With r2SCAN, we obtain for Ti₆PdSe₂ in P6̄2m a DOS within ~0.2 eV of EF of 0.520 states/eV per atom, a modulus of rigidity (Hill average) of 69.12 GPa, an isotropic Young's modulus in the Voigt–Reuss–Hill (VRH) scheme of 178.3 GPa, an elastic tensor component C11 of 237.9 GPa, an elastic tensor component C12 of 105.0 GPa and an elastic tensor component C13 of 94.52 GPa.
Calculations on a free-standing 2D crystal of NbSeTe with r2SCAN yield a DOS within ~0.2 eV of EF of 1.009 states/eV per atom and a mean 2D Young's modulus of 75.87 N/m.
Calculations on a free-standing 2D crystal of HfTaTi₂Se₈ in C2/m (1 layer) with SOGGA yield a DOS within ~0.2 eV of EF of 0.429 states/eV per atom.
Calculations on Si₂CGe in P3m1 (+1.6% biaxial strain in the (0001) plane) with r2SCAN+SOC yield a DOS within ~0.2 eV of EF of 0.159 states/eV per atom, an avg. Fermi velocity vF of 4.114 10⁵ m/s, an energy relative to the unstrained structure of 5.540 meV/atom and a direction-averaged in-plane stress σip (positive for tension) of 3.652 GPa.